{"formula": "trigonal Nb₄MoSi₃C₈", "sg": "P3m1, no. 156", "case": "(0001) plane strained biaxially by -1.6%", "xc": "r²SCAN", "perpendicular strain ε⊥ along the (0001) normal [%]": 1.040}
{"formula": "trigonal Ba₂CoZnO₂S₂", "sg": "P3m1, no. 156", "case": "(0001) plane strained biaxially by +3.6%", "xc": "r²SCAN", "perpendicular strain ε⊥ along the (0001) normal [%]": -3.192}
{"formula": "Y3NiLiCuAl3", "sg": "P-62c", "case": "+0.8% biaxial strain in the (0001) plane", "xc": "r²SCAN", "perpendicular strain ε⊥ along the (0001) normal [%]": -0.741}
{"formula": "rhombohedral CsBiSSe", "sg": "R3m, no. 160", "case": "(0001) plane strained biaxially by +1.6%", "xc": "HSE", "perpendicular strain ε⊥ along the (0001) normal [%]": -1.137}